La4NiIr2 (No. 12) by r2SCAN → mean Bader effective charge Q_B of La 1.17 e, mean Bader effective charge Q_B of Ni -0.85 e, mean Bader effective charge Q_B of Ir -1.91 e
Fe2IrPd (P4/mmm) by r2SCAN → mean Bader effective charge Q_B of Fe 0.72 e, mean Bader effective charge Q_B of Ir -0.83 e, mean Bader effective charge Q_B of Pd -0.60 e
CaLaIr2Ga (Imm2) by r2SCAN → mean Bader effective charge Q_B of Ca 1.36 e, mean Bader effective charge Q_B of La 1.41 e, mean Bader effective charge Q_B of Ir -1.46 e, mean Bader effective charge Q_B of Ga 0.16 e
Ba2NpO5 (No. 15) by r²SCAN+U → mean Bader effective charge Q_B of Ba 1.60 e, mean Bader effective charge Q_B of Np 2.80 e, mean Bader effective charge Q_B of O -1.20 e
FeRhIr3B3 (Pmmm) by r2SCAN → mean Bader effective charge Q_B of Fe 0.69 e, mean Bader effective charge Q_B of Rh -0.38 e, mean Bader effective charge Q_B of Ir -0.35 e, mean Bader effective charge Q_B of B 0.25 e
Hf4Bi2SbAs (P-3m1) by r2SCAN → mean Bader effective charge Q_B of Hf 1.50 e, mean Bader effective charge Q_B of Bi -1.26 e, mean Bader effective charge Q_B of Sb -1.62 e, mean Bader effective charge Q_B of As -1.88 e
Sr3Mg7In4 (No. 12) by r2SCAN → mean Bader effective charge Q_B of Sr 1.31 e, mean Bader effective charge Q_B of Mg 1.01 e, mean Bader effective charge Q_B of In -2.74 e
Rh3PdGa2 (No. 26) by r2SCAN → mean Bader effective charge Q_B of Rh -0.35 e, mean Bader effective charge Q_B of Pd -0.29 e, mean Bader effective charge Q_B of Ga 0.67 e
LiAlF4 (No. 14) by r2SCAN → mean Bader effective charge Q_B of Li 0.92 e, mean Bader effective charge Q_B of Al 2.64 e, mean Bader effective charge Q_B of F -0.89 e
ZnVO(AsO4) (No. 62) by r2SCAN → mean Bader effective charge Q_B of Zn 1.38 e, mean Bader effective charge Q_B of V 1.96 e, mean Bader effective charge Q_B of As 2.83 e, mean Bader effective charge Q_B of O -1.23 e
Ba2Ti3Ta4O18 (P21/c) by r2SCAN → mean Bader effective charge Q_B of Ba 1.69 e, mean Bader effective charge Q_B of Ti 2.35 e, mean Bader effective charge Q_B of Ta 3.01 e, mean Bader effective charge Q_B of O -1.25 e
C20H36BrCuN4 (No. 119) by r²SCAN+rVV10 → mean Bader effective charge Q_B of N -1.52 e, mean Bader effective charge Q_B of H 0.03 e, mean Bader effective charge Q_B of Cu 0.74 e, mean Bader effective charge Q_B of C 0.25 e, mean Bader effective charge Q_B of Br -0.77 e